DFT results

monoclinic Na2 Ni1 O4 Si1 in Pc, #7
functional: r2SCAN+U
net moment per formula unit: 0.00 μB